r2SCAN run on orthorhombic Zr2Cu3Ga (Fmmm) finished: volume = 16 Å³ per atom
r2SCAN run on ZrTiSbAs (P63mc) finished: resistivity times mean free path along worst axis = 46.2 ×10⁻¹⁶ Ω m²
HISS run on hexagonal Mg2PtSi (P6_3/mmc) finished: calculated band gap = 0.0 eV
r²SCAN with HSE06 band edges run on rhombohedral Ca4NiO6 (R-3c), Y_Ca center, on the 18e position, fractional coordinates 0.37, 0, 0.25 (remark: further charges may be stable) finished: unpaired electrons (charge +1) = 0.00, unpaired electrons (charge 0) = 1
r2SCAN run on Sr2Cu2S3 (C2/m) finished: bulk modulus = 63 GPa
r2SCAN run on cubic Hf3SiO8 (P-43m), T = 300 K finished: frequency below which heat is carried (50%) = 73 cm-1, frequency below which heat is carried (90%) = 305 cm-1
r2SCAN run on Hf2PtAs (P21/m) finished: states at the Fermi level = 0.38 per eV per atom
r2SCAN run on triclinic Sn3Pb5O12 (P1), -0.5% (001) biaxial strain finished: calculated smallest direct gap = 1.256 eV
r2SCAN run on tetragonal BaMgPd (P4/nmm) finished: formation energy = -0.5 eV per atom
r2SCAN run on tetragonal Ti2Au6Al (P4_2/mnm) finished: formation energy = -0.4 eV per atom
r2SCAN run on LaAuZnGa2 (I-4m2) finished: density = 8.909 g/cm³, mean distance to the nearest neighbour = 2.699 Å, lattice constant a = 4.369 Å, lattice constant c = 10.56 Å, mean distance from the Au site to its 4 nearest neighbours = 2.592 Å
HSE06 run on CdS (R3m) finished: lowest optical phonon at the zone centre (negative if imaginary) = 31.45 cm⁻¹